DFT results

With PBE, we obtain for a Ru atom occupying a Pd lattice site (next to 12 Pd) in Pd$_{2}$Pt [P-3m1] (on 1 of 16 sublattice sites) a substitution energy E$_{sub}$ of 0.62 eV.